First-principles data

AuPt5V4 (space group P4/mmm, tetragonal); PET-OMat-S (machine-learned potential); unit-cell volume 147.8 Å³; number of atoms in the cell 10
AgMo3 (space group Pm-3n, cubic); EAM (force field); unit-cell volume (8 atoms) 132.6 Å³; volume per atom 16.58 Å³